First-principles data

According to r²SCAN, IrV2Te6 (C2/m) has a states at Fermi level with spin-orbit coupling of 0.22 per eV per atom.
According to r²SCAN, Ba3B6O11F2 (P21) has an electronic permittivity of 2.75, an ionic permittivity of 5.89, a refractive index of 1.66, a birefringence of 0.048, a reflectance below the gap of 0.061 and an electronic polarisability of 23.4 Å³ per formula unit.
At the HSE06 with spin–orbit coupling level, CB electrons in cesium gold chloride (CsAuCl$_4$) (C2/c) shows a Seebeck coefficient at 300 K (doping 1e+18 per cm³) of -689 μV/K, a Seebeck coefficient at 300 K (doping 1e+19 per cm³) of -491 μV/K, a Seebeck coefficient at 300 K (doping 1e+20 per cm³) of -293 μV/K and a Seebeck coefficient at 300 K (doping 1e+21 per cm³) of -98 μV/K.
According to r²SCAN, cobalt aluminum chromium nitride (CoAlCr$_2$N$_4$) (R$\bar{3}$m) has a shear modulus of 198.2 GPa and a Young's modulus of 483 GPa.
At the r²SCAN level, the Mn-Pt-Zn compound MnPtZn$_2$ (I4/mmm) shows a unscreened plasma energy of free electrons of 4.73 eV, a lowest plasmon of 13.48 eV, a sunlight absorbed by an opaque piece of 41 %, a daylight through a 10 nm film of 15 % and a mean interband ε2 from 800 to 2500 nm of 24.
At the r²SCAN+D3(BJ) level, titanium mercury chloride (Ti$_2$HgCl$_4$) (C2/m) (at 1.5 GPa) (remark: without LO-TO splitting) shows a highest zone-center phonon of 406 cm-1.
According to HSE06, Cd on Ag's site in Ag7PS6 (P213) (site 12b at 0.02 0.35 0.32) (remark: further charges may be stable) has a transition level above valence band (+1/-1) of 1.95 eV and a transition level below conduction band (+1/-1) of 0.01 eV.
According to r²SCAN with HSE06 band edges, Ag on Cd's site in AgCd2AlO4 (I-42m) (remark: further charges may be stable) has a zero phonon line (electron capture at charge 0) of 0.41 eV, a relaxation energy (electron capture at charge 0) of 0.59 eV, a mean phonon energy (electron capture at charge 0) of 49 meV and a classical barrier to nonradiative capture (electron capture at charge 0) of 0.01 eV.
According to r²SCAN, a CaAg contact to GaAs(100) has an interface energy of -1.36 J/m².
At the r²SCAN level, the Au-Be compound Au$_2$Be (I4/mmm) (remark: metallic, and in good metals electrons carry most of the heat) shows an electronic thermal conductivity by Wiedemann Franz at 300 K of 87 W/(m K), a bulk over shear modulus of 5.05, a longitudinal sound speed of 3.51 km/s, a transverse sound speed of 1.39 km/s, a mean sound speed of 1.58 km/s, a Debye temperature of 193 K and a minimum lattice thermal conductivity of 0.59 W/(m K).
According to r²SCAN, quasi-harmonic to first order, the Y-Ni-Al compound Y$_2$Ni$_2$Al (Immm) has a mean linear thermal expansion at 300 K by r2SCAN of 12.61 10⁻⁶/K, a mean linear thermal expansion from 300 to 1000 K by r2SCAN of 13.3 10⁻⁶/K, a mean Grüneisen parameter at 300 K by r2SCAN of 1.66 and a thermal pressure coefficient at 300 K by r2SCAN of 3.54 MPa/K.
According to r²SCAN+rVV10, titanium tantalum selenide (TiTaSe) (P4/nmm) has an exfoliation energy of 30.9 meV/Å², an exfoliation energy of 58 meV/atom, a layer states at Fermi level of 0.52 per eV per atom, a layer work function of 4.34 eV and a layer thickness between outermost nuclei of 7.04 Å.
At the r²SCAN+rVV10 level, Ga$_2$O$_{11}$Si$_4$ (P1) shows a bulk modulus of 50 GPa.
According to r²SCAN, the Sc-V-Al compound ScV$_2$Al$_4$ (I4/mmm) has a formation energy of -0.44 eV/atom.
At the r²SCAN with spin–orbit coupling level, CB electrons in O$_{10}$Si$_3$SrY$_2$ (P$\bar{1}$) shows a highest power factor over relaxation time (300 K) of 2.9 ×10¹⁰ W/(m K² s), a highest power factor over relaxation time (600 K) of 7.4 ×10¹⁰ W/(m K² s) and a highest power factor over relaxation time (900 K) of 11 ×10¹⁰ W/(m K² s).
At the r²SCAN+rVV10 level, TlNCl (Immm) shows a formation energy of -0.78 eV/atom.
At the r²SCAN level, the Mn-Al compound MnAl (I4$_1$/amd) shows a log moment slope with log volume of 0.79 and a hydrostatic bulk modulus of 111 GPa.
At the r²SCAN level, scandium nickel nitride (Sc$_6$Ni$_2$N) (P2$_1$/c) shows a states at the Fermi level per eV per atom of its element (Sc 3d) of 1.15, a states at the Fermi level per eV per atom of its element (Ni 3d) of 0.37 and a states at the Fermi level per eV per atom of its element (N 2p) of 0.061.
At the r²SCAN level, calcium gallium tantalum oxide (Ca$_2$GaTaO$_6$) (C2/m) shows a formation energy of -3.03 eV/atom.
At the HSE06 with spin–orbit coupling level, Bi$_2$Ge$_2$Te$_5$ (R3m) shows a undoped conductivity over relaxation time (300 K) of 4.9 ×10¹⁸ per Ω m s, a undoped conductivity over relaxation time (600 K) of 8.2 ×10¹⁸ per Ω m s and a undoped conductivity over relaxation time (900 K) of 11 ×10¹⁸ per Ω m s.
According to r²SCAN+rVV10, SrAsS3 (P21/c) has a bulk over shear modulus of 1.98, a longitudinal sound speed of 4.01 km/s, a transverse sound speed of 2.21 km/s, a mean sound speed of 2.46 km/s, a Debye temperature of 251 K and a minimum lattice thermal conductivity of 0.55 W/(m K).
According to HSE06, mercury phosphide (HgP$_2$) (P2$_1$/c) has a calculated band gap of 0.70 eV.
According to HSE06 with spin–orbit coupling, electrons in BaSeS2 (P-421m) has a Seebeck coefficient at 900 K (doping 1e+18 per cm³) of -638 μV/K, a Seebeck coefficient at 900 K (doping 1e+19 per cm³) of -441 μV/K, a Seebeck coefficient at 900 K (doping 1e+20 per cm³) of -257 μV/K and a Seebeck coefficient at 900 K (doping 1e+21 per cm³) of -128 μV/K.
At the r²SCAN+U level, CaMo3(BO3)4 (C2) shows a calculated band gap of 0.77 eV.